Computed values

## Y₂HfRh₅B₂ in No. 127
DFT (r2SCAN) results
formation energy relative to the convex hull: 6 meV per atom
E_coh: 6.31 eV atom⁻¹
N(EF): 0.23 per eV per atom
Sommerfeld parameter γ from the bare DOS at EF: 5.4 mJ/(mol K²)
volumetric mass density: 9.92 g/cm³
formation energy per atom including spin-orbit coupling: -0.889 eV atom⁻¹

## Fe₂Pt₉Zn in No. 123
DFT (r2SCAN) results
formation energy relative to the convex hull: 0.0 meV per atom
E_coh: 5.49 eV atom⁻¹
N(EF): 0.76 per eV per atom
Sommerfeld parameter γ from the bare DOS at EF: 21.5 mJ/(mol K²)
volumetric mass density: 18.23 g/cm³
formation energy per atom including spin-orbit coupling: -0.308 eV atom⁻¹

## ScRh3O6 in Cmmm
DFT (r2SCAN) results
formation energy relative to the convex hull: 47 meV per atom
E_coh: 5.33 eV atom⁻¹
N(EF): 0.36 per eV per atom
Sommerfeld parameter γ from the bare DOS at EF: 8.5 mJ/(mol K²)
volumetric mass density: 6.75 g/cm³

## AgPbBr₄ in No. 14
r²SCAN+rVV10 results
formation energy relative to the convex hull: 66 meV per atom
E_coh: 2.65 eV atom⁻¹
N(EF): 0.72 per eV per atom
Sommerfeld parameter γ from the bare DOS at EF: 10.20 mJ/(mol K²)
volumetric mass density: 5.61 g/cm³
formation energy per atom including spin-orbit coupling: -0.572 eV atom⁻¹

## Ti₂Nb₃Al₃ in No. 47
DFT (r2SCAN) results
formation energy relative to the convex hull: 65 meV per atom
E_coh: 5.25 eV atom⁻¹
N(EF): 0.73 per eV per atom
Sommerfeld parameter γ from the bare DOS at EF: 13.84 mJ/(mol K²)
volumetric mass density: 5.64 g/cm³

## Ba₆RhS₂Cl₃ in No. 12
r²SCAN+rVV10 results
formation energy relative to the convex hull: 32 meV per atom
E_coh: 4.42 eV atom⁻¹
N(EF): 0.71 per eV per atom
Sommerfeld parameter γ from the bare DOS at EF: 19.9 mJ/(mol K²)
volumetric mass density: 4.66 g/cm³

## Ba₈RhIn₂ in No. 12
DFT (r2SCAN) results
formation energy relative to the convex hull: 51 meV per atom
E_coh: 2.70 eV atom⁻¹
N(EF): 0.65 per eV per atom
Sommerfeld parameter γ from the bare DOS at EF: 16.9 mJ/(mol K²)
volumetric mass density: 4.22 g/cm³

## Ca2Pd4Zn5 in Fmmm
DFT (r2SCAN) results
formation energy relative to the convex hull: 40 meV per atom
E_coh: 3.11 eV atom⁻¹
N(EF): 0.32 per eV per atom
Sommerfeld parameter γ from the bare DOS at EF: 8.2 mJ/(mol K²)
volumetric mass density: 6.86 g/cm³

## TlPu₂O₂ in No. 139
DFT (r2SCAN) results
formation energy relative to the convex hull: 11 meV per atom
E_coh: 5.21 eV atom⁻¹
N(EF): 0.89 per eV per atom
Sommerfeld parameter γ from the bare DOS at EF: 10.50 mJ/(mol K²)
volumetric mass density: 11.59 g/cm³
formation energy per atom including spin-orbit coupling: -2.393 eV atom⁻¹

## HfGe in No. 194
DFT (r2SCAN) results
formation energy relative to the convex hull: 38 meV per atom
E_coh: 5.78 eV atom⁻¹
N(EF): 0.12 per eV per atom
Sommerfeld parameter γ from the bare DOS at EF: 0.58 mJ/(mol K²)
volumetric mass density: 10.61 g/cm³
formation energy per atom including spin-orbit coupling: -0.655 eV atom⁻¹

## Cu4Au3Ga2 in C2/m
DFT (r2SCAN) results
formation energy relative to the convex hull: 39 meV per atom
E_coh: 3.58 eV atom⁻¹
N(EF): 0.26 per eV per atom
Sommerfeld parameter γ from the bare DOS at EF: 5.58 mJ/(mol K²)
volumetric mass density: 12.56 g/cm³
formation energy per atom including spin-orbit coupling: -0.088 eV atom⁻¹

## Ba2PtCuZn6 in R-3m
DFT (r2SCAN) results
formation energy relative to the convex hull: 34 meV per atom
E_coh: 2.59 eV atom⁻¹
N(EF): 0.52 per eV per atom
Sommerfeld parameter γ from the bare DOS at EF: 12.2 mJ/(mol K²)
volumetric mass density: 7.05 g/cm³
formation energy per atom including spin-orbit coupling: -0.342 eV atom⁻¹